Computed values

r2SCAN+rVV10 predicts that CaLiNaCl4 in Imma, #74 has a Bader partial charge averaged over Na sites of 0.88 e, a Bader partial charge averaged over Li sites of 0.91 e, a Bader partial charge averaged over Ca sites of 1.59 e and a Bader partial charge averaged over Cl sites of -0.84 e.
r2SCAN predicts that Ta3Nb2Pt in P4/mmm has a Bader partial charge averaged over Ta sites of 0.42 e, a Bader partial charge averaged over Nb sites of 0.17 e and a Bader partial charge averaged over Pt sites of -1.60 e.
r2SCAN predicts that Sr2MgPd3Ga4 in P-4m2 has a Bader partial charge averaged over Sr sites of 1.39 e, a Bader partial charge averaged over Mg sites of 1.45 e, a Bader partial charge averaged over Pd sites of -1.09 e and a Bader partial charge averaged over Ga sites of -0.24 e.
r2SCAN gives ScYSeS in R3m, #160 a Bader partial charge averaged over Y sites of 1.72 e, a Bader partial charge averaged over Sc sites of 1.54 e, a Bader partial charge averaged over Se sites of -1.45 e and a Bader partial charge averaged over S sites of -1.81 e.